Simulation summary

tetragonal BaSr4Fe5O15 [P4/mmm] by r²SCAN+U => formation energy relative to the convex hull 11 meV/atom, electronic DOS g(EF) 0.11 per eV per atom, band-structure Sommerfeld coefficient γ_band 6.8 mJ/(mol K²), mass per unit volume 5.76 g cm⁻³
hexagonal NbAl5 [P6_322] by r²SCAN => formation energy relative to the convex hull 90 meV/atom, energy of cohesion 4.30 eV atom⁻¹, electronic DOS g(EF) 0.69 per eV per atom, band-structure Sommerfeld coefficient γ_band 9.72 mJ/(mol K²), mass per unit volume 3.93 g cm⁻³
cubic HfZrFeNi [F-43m] by r²SCAN => formation energy relative to the convex hull 129 meV/atom, energy of cohesion 5.55 eV atom⁻¹, electronic DOS g(EF) 0.95 per eV per atom, band-structure Sommerfeld coefficient γ_band 9.00 mJ/(mol K²), mass per unit volume 9.88 g cm⁻³, formation energy with SOC -0.212 eV atom⁻¹
Cs2KCu2F7 [I4/mmm] by r²SCAN => formation energy relative to the convex hull 37 meV/atom, energy of cohesion 3.79 eV atom⁻¹, electronic DOS g(EF) 0.14 per eV per atom, band-structure Sommerfeld coefficient γ_band 4.1 mJ/(mol K²), mass per unit volume 4.80 g cm⁻³
tetragonal EuMo2Ge2N [P4/mmm] by r²SCAN => formation energy relative to the convex hull 4 meV/atom, energy of cohesion 4.88 eV atom⁻¹, electronic DOS g(EF) 0.64 per eV per atom, band-structure Sommerfeld coefficient γ_band 9.06 mJ/(mol K²), mass per unit volume 8.46 g cm⁻³
monoclinic Ag5PTe6 [C2/m] by r²SCAN+rVV10 => formation energy relative to the convex hull 61 meV/atom, energy of cohesion 2.86 eV atom⁻¹, electronic DOS g(EF) 0.48 per eV per atom, band-structure Sommerfeld coefficient γ_band 13.6 mJ/(mol K²), mass per unit volume 7.66 g cm⁻³, formation energy with SOC 0.009 eV atom⁻¹
tetragonal NiZnGe [P4/nmm] by r²SCAN => formation energy relative to the convex hull 48 meV/atom, energy of cohesion 3.50 eV atom⁻¹, electronic DOS g(EF) 0.50 per eV per atom, band-structure Sommerfeld coefficient γ_band 3.54 mJ/(mol K²), mass per unit volume 7.75 g cm⁻³
rhombohedral Co2NiRhAl4 [R-3m] by r²SCAN => formation energy relative to the convex hull 13 meV/atom, energy of cohesion 4.96 eV atom⁻¹, electronic DOS g(EF) 0.21 per eV per atom, band-structure Sommerfeld coefficient γ_band 3.92 mJ/(mol K²), mass per unit volume 6.61 g cm⁻³
trigonal Mg2Rh3Bi [P-3m1] by r²SCAN => formation energy relative to the convex hull 25 meV/atom, energy of cohesion 4.10 eV atom⁻¹, electronic DOS g(EF) 0.39 per eV per atom, band-structure Sommerfeld coefficient γ_band 5.58 mJ/(mol K²), mass per unit volume 9.80 g cm⁻³, formation energy with SOC -0.393 eV atom⁻¹
LaMg2AuGe [I4mm] by r²SCAN => formation energy relative to the convex hull 0.0 meV/atom, energy of cohesion 3.66 eV atom⁻¹, electronic DOS g(EF) 0.30 per eV per atom, band-structure Sommerfeld coefficient γ_band 3.55 mJ/(mol K²), mass per unit volume 6.69 g cm⁻³, formation energy with SOC -0.740 eV atom⁻¹
monoclinic Li3ScTi2Se6 [C2/m] by r²SCAN => formation energy relative to the convex hull 24 meV/atom, energy of cohesion 4.31 eV atom⁻¹, electronic DOS g(EF) 0.09 per eV per atom, band-structure Sommerfeld coefficient γ_band 2.5 mJ/(mol K²), mass per unit volume 4.48 g cm⁻³
Fe3PtAs8 [P2/m] by r²SCAN => formation energy relative to the convex hull 37 meV/atom, energy of cohesion 3.76 eV atom⁻¹, electronic DOS g(EF) 0.18 per eV per atom, band-structure Sommerfeld coefficient γ_band 5.2 mJ/(mol K²), mass per unit volume 8.09 g cm⁻³, formation energy with SOC -0.210 eV atom⁻¹
rhombohedral Sr2Pd3Si [R-3m] by r²SCAN => formation energy relative to the convex hull 57 meV/atom, energy of cohesion 4.11 eV atom⁻¹, electronic DOS g(EF) 0.41 per eV per atom, band-structure Sommerfeld coefficient γ_band 5.82 mJ/(mol K²), mass per unit volume 7.29 g cm⁻³
Mg2PtCu [Pmmm] by r²SCAN => formation energy relative to the convex hull 75 meV/atom, energy of cohesion 3.73 eV atom⁻¹, electronic DOS g(EF) 0.28 per eV per atom, band-structure Sommerfeld coefficient γ_band 2.68 mJ/(mol K²), mass per unit volume 8.29 g cm⁻³, formation energy with SOC -0.463 eV atom⁻¹
orthorhombic NbNiPt6 [Fmmm] by r²SCAN => formation energy relative to the convex hull 67 meV/atom, energy of cohesion 6.02 eV atom⁻¹, electronic DOS g(EF) 0.72 per eV per atom, band-structure Sommerfeld coefficient γ_band 13.68 mJ/(mol K²), mass per unit volume 18.3 g cm⁻³, formation energy with SOC -0.355 eV atom⁻¹
cubic MnNiRuGa [F-43m] by r²SCAN => formation energy relative to the convex hull 22 meV/atom, energy of cohesion 4.60 eV atom⁻¹, electronic DOS g(EF) 0.30 per eV per atom, band-structure Sommerfeld coefficient γ_band 2.80 mJ/(mol K²), mass per unit volume 9.25 g cm⁻³
tetragonal Ni8Ga [I4/mmm] by r²SCAN => formation energy relative to the convex hull 25 meV/atom, energy of cohesion 4.55 eV atom⁻¹, electronic DOS g(EF) 0.91 per eV per atom, band-structure Sommerfeld coefficient γ_band 19.26 mJ/(mol K²), mass per unit volume 9.26 g cm⁻³
Y3Mg3RhPd2 [P-62m] by r²SCAN => formation energy relative to the convex hull 9 meV/atom, energy of cohesion 4.13 eV atom⁻¹, electronic DOS g(EF) 0.59 per eV per atom, band-structure Sommerfeld coefficient γ_band 12.51 mJ/(mol K²), mass per unit volume 5.66 g cm⁻³
cubic YRh4Sn [F-43m] by r²SCAN => formation energy relative to the convex hull 92 meV/atom, energy of cohesion 5.35 eV atom⁻¹, electronic DOS g(EF) 0.78 per eV per atom, band-structure Sommerfeld coefficient γ_band 11.10 mJ/(mol K²), mass per unit volume 10.08 g cm⁻³, formation energy with SOC -0.488 eV atom⁻¹
orthorhombic Y2Pt8B [Amm2] by r²SCAN => formation energy relative to the convex hull 32 meV/atom, energy of cohesion 6.30 eV atom⁻¹, electronic DOS g(EF) 0.40 per eV per atom, band-structure Sommerfeld coefficient γ_band 10.4 mJ/(mol K²), mass per unit volume 15.4 g cm⁻³, formation energy with SOC -0.824 eV atom⁻¹
Ta4CoSi [P4/mcc] by r²SCAN => formation energy relative to the convex hull 25 meV/atom, energy of cohesion 7.28 eV atom⁻¹, electronic DOS g(EF) 0.71 per eV per atom, band-structure Sommerfeld coefficient γ_band 10.02 mJ/(mol K²), mass per unit volume 14.22 g cm⁻³, formation energy with SOC -0.419 eV atom⁻¹
PaPuS4 [P4/mmm] by r²SCAN => formation energy relative to the convex hull 0.0 meV/atom, energy of cohesion 5.55 eV atom⁻¹, electronic DOS g(EF) 0.13 per eV per atom, band-structure Sommerfeld coefficient γ_band 1.86 mJ/(mol K²), mass per unit volume 7.25 g cm⁻³, formation energy with SOC -1.974 eV atom⁻¹
hexagonal NbPtSi [P-62m] by r²SCAN => formation energy relative to the convex hull 50 meV/atom, energy of cohesion 6.40 eV atom⁻¹, electronic DOS g(EF) 0.59 per eV per atom, band-structure Sommerfeld coefficient γ_band 4.17 mJ/(mol K²), mass per unit volume 11.49 g cm⁻³, formation energy with SOC -0.804 eV atom⁻¹
cubic FeCoRhZn [F-43m] by r²SCAN => formation energy relative to the convex hull 104 meV/atom, energy of cohesion 4.30 eV atom⁻¹, electronic DOS g(EF) 0.50 per eV per atom, band-structure Sommerfeld coefficient γ_band 4.72 mJ/(mol K²), mass per unit volume 9.45 g cm⁻³